Formula & Symmetry & Method & Result \\
\hline
Li3 S4 Sb1 & P-43m & DFT (PBEsol) & unit cell volume 169.9 Å³; number of formula units Z 1 \\
Al1 Mn1 Si1 & C2/c & r2SCAN+rVV10 & cell volume V 146.4 Å³; number of formula units Z 4 \\
ZnCd3SeTe3 & Amm2 & DFT (PBEsol) & unit-cell volume 497.0 Å³; number of formula units Z 2 \\
Mg2AsSbO6 & R-3 & DFT (PBEsol) & unit cell volume (hexagonal axes, 30 atoms) 353.0 Å³ \\
Ca3 P2 & C2/m & r2SCAN+rVV10 & cell volume V (30 atoms) 807.0 Å³ \\
Ge1 O5 Sn1 Sr1 & P-1 & r2SCAN+rVV10 & volume of the unit cell (16 atoms) 213.1 Å³; volume per atom 13.32 Å³ \\
Al2 Se5 & I4/m & r2SCAN meta-GGA & volume of the conventional unit cell (14 atoms) 353.2 Å³ \\
Mo2 O6 V1 & P4₂/mnm & HSE06 hybrid DFT & unit cell volume (Z = 2) 191.7 Å³ \\
C1 Cl1 O2 Sn1 & C2/m & SevenNet-0 (machine-learned potential) & conventional cell volume 390.4 Å³; number of formula units Z 4 \\
C2 Ge3 Si3 & Pmm2 & GFN1-xTB (tight binding) & cell volume V 137.2 Å³; number of formula units Z 1 \\
Au1 Cl2 Li1 & R-3m & r2SCAN+rVV10 & unit cell volume (hexagonal axes, Z = 3) 246.7 Å³; volume per atom 20.56 Å³ \\
NaH & Fm-3m & r2SCAN meta-GGA & cell volume (8 atoms) 110.2 Å³ \\
2H-LaBr₂ & - & r2SCAN+D4 & volume of the unit cell (6 atoms) 206.8 Å³ \\
Ca1 In2 & P6₃/mmc & DFT-LDA & cell volume 151.2 Å³; number of formula units Z 2 \\
Ba1 N2 Ti1 & P4/nmm & DFT (PBEsol) & conventional cell volume 124.3 Å³; number of formula units Z 2; volume per atom 15.54 Å³ \\
rock-salt EuO & - & DFT (PBEsol) & cell volume V 122.4 Å³; number of formula units Z 4 \\
KTi2F7 & I4/mmm & r2SCAN meta-GGA & unit cell volume (20 atoms) 253.8 Å³ \\
C1 Hf1 N2 Nb2 & Immm & optB88-vdW & conventional cell volume (Z = 2) 137.9 Å³; volume per atom 11.49 Å³ \\
Bi2 Ni2 S3 Se3 & R3 & optB88-vdW & conventional cell volume (hexagonal axes) 695.1 Å³; number of formula units Z 3 \\
Au1 Sn1 Y1 & P6₃mc & DFT (PBEsol) & cell volume V 136.8 Å³; number of atoms in the cell 6 \\
HfPdGa & P-6m2 & HSE06 hybrid DFT & unit-cell volume 51.11 Å³; number of formula units Z 1 \\
ordered HfSi₀.₅Ge₀.₅O₄ & I-4m2 & rVV10 & volume of the unit cell 276.6 Å³; number of atoms in the cell 24 \\
S4 Se1 Zn5 & R3m & DFT (PBE) & volume of the unit cell (hexagonal axes) 624.5 Å³; number of formula units Z 3; volume per atom 20.82 Å³ \\
Ba2 Mg6 Y5 & I4/mmm & r2SCAN meta-GGA & unit cell volume (Z = 2) 826.0 Å³; volume per atom 31.77 Å³ \\
B2 Re1 & R-3m & r2SCAN meta-GGA & unit cell volume (hexagonal axes) 82.17 Å³; number of formula units Z 3; volume per atom 9.130 Å³ \\
N1 Ti3 & P6₃22 & DFT (PBEsol) & conventional cell volume 107.7 Å³; number of atoms in the cell 8 \\
Hf2ZrSnO8 & P1 & DFT (PBE) & conventional cell volume (12 atoms) 143.9 Å³ \\
Sc2ZnHfO6 & R3 & r2SCAN meta-GGA & cell volume (hexagonal axes) 349.6 Å³; number of formula units Z 3 \\
Al6 Pt5 & Immm & HSE06 hybrid DFT & cell volume (22 atoms) 330.8 Å³ \\
Cd1 P2 Sr1 Zn1 & P2₁/m & r2SCAN meta-GGA & unit cell volume 222.3 Å³; number of formula units Z 2; volume per atom 22.23 Å³ \\
B4 Ir4 Th1 & P4₂/n & r2SCAN meta-GGA & unit cell volume (Z = 2) 235.6 Å³ \\
Cd1 Cu2 O4 Sn1 & C2/m & DFT (PBEsol) & conventional cell volume 221.9 Å³; number of formula units Z 2 \\